DFT results

Formula, Space group, System, Theory, Result
sapphire (Al2O3), -, Y–N defect pair (Y_Al–N_O), r2SCAN meta-GGA, (+/0) donor level above the valence band 0.84 eV; (0/−) acceptor level above the valence band 2.57 eV
C17H15NO, "P-1, #2", -, HSE06 hybrid DFT, theoretical energy gap 3.79 eV
C18H15NO6, "P-1, #2", -, r²SCAN+rVV10, ΔE_f -0.09 eV/atom
GaNi2SeS2, "P1, #1", T/K = 600, r2SCAN meta-GGA, phonon thermal conductivity in the a direction inside one 100 nm grain 1.4 W/m-K; lattice thermal conductivity along the b axis within a single 100 nm grain 1.4 W/m-K; intragrain lattice thermal conductivity along c for a grain size of 100 nm 1.4 W/m-K